Simulation summary

Compound, Symmetry, Theory, Cell volume V (Z = 4) [Å³]
IrAuIn2, Fm-3m, PBEsol+SOC, 285.4